Computed values

* pseudobrookite-type Ga2O5Ti: DFT (r2SCAN) ρ 5.004 g/cm^3, average distance from each atom to its closest neighbor 1.883 Å, a 3.618 Å, b-axis length 9.808 Å, unit cell dimension c 9.999 Å, average nearest-neighbor distance at the 6-coordinate Ga site 2.004 Å